Calculated properties

CaAl in Cmcm by DFT-r2SCAN -> atomic volume 25.8 Å³ per atom
thorium copper germanide ThCu2Ge2 in I4/mmm by DFT-r2SCAN -> D(EF) 0.31 per eV per atom
vanadium mononitride in I4_1md by HSE06+SOC -> σ/τ at zero doping and T = 300 K 0.0044 ×10¹⁸ per Ω m s, σ/τ at zero doping and T = 600 K 0.36 ×10¹⁸ per Ω m s, σ/τ at zero doping and T = 900 K 2.1 ×10¹⁸ per Ω m s
HfZrO4 in P4/nbm, (111) surface, ending in O over 2 O, from the bulk band edges by DFT-r2SCAN -> conduction band minimum below the vacuum level 3.16 eV
cadmium germanium nitride in Pna2_1 by Boltzmann equation in r²SCAN -> off-diagonal share of the lattice thermal conductivity at room temperature from r2SCAN Boltzmann transport 1.00 %, κph anisotropy ratio (max/min, 300 K, r2SCAN-BTE) 1.18, smallest principal value of the lattice thermal conductivity tensor at room temperature calculated with the r²SCAN functional 23.3 W/(m K), ⟨Γ/ω⟩ (phonon BTE, r2SCAN, 300 K) 0.70 %, average lattice thermal conductivity at room temperature from the Boltzmann transport equation with r2SCAN 25.98 W/(m K)
Si0.94Ti0.06Ox glass by DFT-r2SCAN (remark: a learned potential made the glass) -> static dielectric constant 4.013
CaF2(111)/SrTiN2(001) by r²SCAN+rVV10 -> ideal work of separation (W_sep) 0.428 J/m2, smallest cross-interface atomic separation 2.54 angstrom, interface dipole potential 0.163 eV
Y6PdPtZn4 in Pmmm, 2 + 2 superlattice by DFT-r2SCAN -> DOS within ~0.4 eV of EF 0.612 states/eV per atom
intermetallic HfNb2Be9 in R-3m by DFT-r2SCAN -> ΔHf -0.26 eV/atom
yttrium cobalt oxide Y2Co2O7 in R-3 by r²SCAN+U -> VB effective density of states at room temperature 2.6e+20 per cm³, energy separation to the next valence band of the same spin 0.02 eV, absolute energy difference between the majority- and minority-spin VBMs 0.04 eV
CdI2-type silicon disulfide by r²SCAN+D4 -> sliding barrier ΔE_slide 1.36 meV/Å², energy barrier for interlayer sliding at the more resistant gap if two exist 1.36 meV/Å²
intermetallic BaCuIn4 in Cmcm by DFT-r2SCAN -> width of the hyperbolic region 0.00 eV, mean imaginary part of the interband dielectric function from 800 to 2500 nm 58
SnGeSeTe in Pm by SevenNet-l3i5 (machine-learned potential) -> lowest zone-centre optic mode frequency (negative when imaginary) 40.94 cm⁻¹
karrooite (MgTi2O5) in Cmcm, elements: metals by DFT-HSE06 -> minimum site-exchange energy of two unlike atoms 0.50 eV
Na(110)/FeSn(10-10) by r²SCAN+rVV10 -> ideal work of separation (W_sep) 1.29 J/m2, smallest cross-interface atomic separation 3.14 angstrom, work function difference (Na minus FeSn) -1.38 eV
intermetallic Sc6FeBi2 in P-62m by DFT-r2SCAN -> imaginary part of the interband dielectric function at 3 eV 12, imaginary part of the interband dielectric function at 5 eV 8.7
manganese tantalum sulfide MnTa4S10 in R3m by r²SCAN+rVV10 -> ΔHf -1.09 eV/atom
NbCuIn2 in P4/mmm by DFT-r2SCAN -> atomic volume 18.0 Å³ per atom
Cd2La2AsPO2 in P4mm by DFT-r2SCAN -> 5d-projected electron count per La site in the occupied bands 1.3, La 5d-band center vs. VBM (occupied states) -3.85 eV, 4f-projected electron count per La site in the occupied bands 0.2, La 4f-band center vs. VBM (occupied states) -2.94 eV, 4d-projected electron count per Cd site in the occupied bands 10, Cd 4d-band center vs. VBM (occupied states) -9.05 eV
BaHgS2 in Pmc21 by DFT-HSE06 -> ε∞ 5.76, refr. index 2.40, optical anisotropy Δn 0.048, below-gap reflectance 0.169, optical polarizability 16.3 Å³ per formula unit
Mg2VO4 in I41/amd by r²SCAN+U -> mean αL (100 K) 1.1 ×10⁻⁶ K⁻¹, mean αL (200 K) 4.8 ×10⁻⁶ K⁻¹, mean αL (300 K) 6.9 ×10⁻⁶ K⁻¹, mean αL (400 K) 8.0 ×10⁻⁶ K⁻¹, mean αL (500 K) 8.6 ×10⁻⁶ K⁻¹, mean αL (700 K) 9.2 ×10⁻⁶ K⁻¹
strontium chromium ruthenium oxide Sr8Cr3RuO16 in I422 by r²SCAN+U -> compression modulus 136 GPa
Al11O15N in P1, N_O defect, site 1a at 0.78 0.74 0.99 by r²SCAN with HSE06 band edges -> 300 K emission peak width (FWHM) for capture of a CBM electron by the 0 charge state 0.79 eV
silver aluminum diselenide in Pna2_1, on the lattice of AgAlS2 by DFT-HSE06 (remark: doubtful: a control may not isolate what it is meant to, or may not be quite as described) -> theoretical bandgap 2.97 eV [expt.: unstrained AgAlSe2 (chalcopyrite, I-42d): band gap = 2.55 eV]
Eu in Im-3m by vdW-DF3-opt2 -> compression modulus 17 GPa [expt.: Eu (bcc, Im-3m): bulk modulus = 8.3 GPa (300 K)]
HgCu2SiSeS3 in Cm by DFT-HSE06 -> atomic volume 20.3 Å³ per atom
intermetallic ScRh3 in P6_3/mmc by MACE-MPA-0 (machine-learned potential) (remark: without LO-TO splitting) -> highest-frequency Γ mode without LO–TO splitting 209 cm⁻¹
NaBrF2 in R-3m, -3.6% biaxial strain in the (0001) plane by PET-OMat-S (machine-learned potential) -> atomic volume 18.2 Å³ per atom
Sr0.625Ba0.375Gd2O4 in Pnma, random mixed crystal by DFT-r2SCAN -> ΔHf -3.49 eV/atom
Na5Dy4Si4O16F in I-4 by DFT-r2SCAN -> electron Fröhlich coupling constant 2.84, electron polaron binding energy 167 meV, electron polaron effective mass 0.90 m_0, Frohlich coupling strength for holes 10.6, average LO phonon energy 57 meV
GaIn7P5Sb3 in R3m, +1.5% biaxial strain in the (0001) plane, other dimensions held by DFT-r2SCAN -> average nearest-neighbor distance 2.591 angstrom, smallest first-neighbour distance of gallium 2.376 angstrom, longest Ga bond length in the first coordination shell 2.676 angstrom
MgPSeS2 in C2/m, As on S's site, in the growth that favours it most by r²SCAN+rVV10 with HSE06 band edges -> defect formation energy ΔHD,q (q = +1, EF = EV) 0.98 eV, defect formation energy ΔHD,q (q = 0, EF = EV) 1.65 eV, defect formation energy ΔHD,q (q = -1, EF = EV) 3.34 eV